Within DFT-r2SCAN, MgSn(PO₄)₂ (C2/m, No. 12) (at a temperature of 600 K) is found to have a lattice component of thermal conductivity (κl) of 4.0 W/(m K), an isotope-pure lattice thermal conductivity (LTC) of 4.0 W/(m K), a lattice thermal conductivity of a polycrystal with 100 nm grains of 3.3 W/(m K), a lattice thermal diffusivity αL of 1.3 mm²/s, an isochoric volumetric heat capacity of 3.13 MJ/(m³ K) and a heat-capacity-weighted anharmonic linewidth-to-frequency ratio in percent of 3.4.
Within DFT-r2SCAN, MnAu₆Al (I4/mmm, No. 139) is found to have a DOS at EF of 0.28 per eV per atom.
Within DFT-r2SCAN, CrMn3Ga2C2 (P3m1) is found to have a chromium 3d occupation number per atom of 5.1, a centre of gravity of the occupied Cr 3d states with respect to the Fermi energy of -2.53 eV, a manganese 3d occupation number per atom of 5.6, a centre of gravity of the occupied Mn 3d states with respect to the Fermi energy of -2.94 eV, a gallium 4s occupation number per atom of 1.2 and a centre of gravity of the occupied Ga 4s states with respect to the Fermi energy of -6.81 eV.
When Ga0.5In0.5As (alloy) is measured, the band gap is 0.8 eV (polycrystal, 100 K, direct, n = 5e16 to 2.5e18 cm-3, photoconductivity). Within r2SCAN+D3(BJ)-ATM, the (100) surface of InGaAs2 (P-4m2) (10.4 Å film) is found to have a computed Eg of 0.99 eV.
Li₅PS (P4/mmm, No. 123) (uniaxially strained by +1.6% along [001], zero transverse strain) was studied in r2SCAN+D3(BJ)-ATM, where its lowest zone-center optical phonon frequency (negative if imaginary) equals 171.0 cm⁻¹, its one-third of the trace of the high-frequency dielectric tensor equals 5.189, its long-wavelength index of refraction (isotropic average) equals 2.278 and its ne − no equals -0.010.
CaAg₂Zn₂ (I4/mmm, No. 139) was studied in DFT (LDA), where its formation energy per atom equals -0.18 eV/atom.
Within DFT-PBEsol, MnNiSn (F4̄3m, No. 216) is found to have a lowest zone-center optical phonon frequency (negative if imaginary) of 184.5 cm⁻¹.
Within r2SCAN+U on a learned potential's paths, vacancy-mediated Ca self-diffusion in CaV₄O₉ (P4/n, No. 85) (ion charge: 2, path: the easiest) is found to have a migration barrier Em of 4.35 eV.
Y₂SiS (P4/mmm, No. 123) was studied in DFT-PBEsol, where its elastic stiffness c13 equals 22.15 GPa, its elastic stiffness c33 equals 214.4 GPa, its elastic stiffness c44 equals 39.75 GPa, its ν (Hill average) equals 0.244, its aggregate compressional wave velocity VP equals 5.861 km/s and its isotropic aggregate VS equals 3.411 km/s.
Experiment gives WSe2 (2H, P63/mmc) a density of 9.35 g/cm³. Within r2SCAN+D3(BJ), tungsten(IV) selenide (R3̄m, No. 166) is found to have a density ρ of 9.305 g/cc, an average nearest-neighbour interatomic distance of 2.544 Å, a lattice parameter a of 3.315 Å, a unit-cell edge length c of 38.45 Å and an average W-site bond length (6 nearest neighbors) of 2.544 Å.
Ba2MgH6 (P-3m1) was studied in DFT-r2SCAN, where its bulk modulus K equals 40 GPa.
La2FeN2 (I4/mmm) was studied in DFT-r2SCAN, where its stiffness matrix element C11 equals 184 GPa, its stiffness matrix element C12 equals 79.3 GPa, its stiffness matrix element C13 equals 66.6 GPa, its stiffness matrix element C33 equals 231 GPa, its stiffness matrix element C44 equals 55.8 GPa and its stiffness matrix element C66 equals 77.3 GPa.